Calculated properties

PBEsol run on NpCuPO (P4/nmm) (remark: other calculations of this phase find no net moment) finished: total spin moment = 3.06 μB/formula unit
PBEsol+SOC run on LiHoSe2 (R-3m) (remark: other calculations of this phase find no net moment) finished: total spin moment = 3.81 μB/formula unit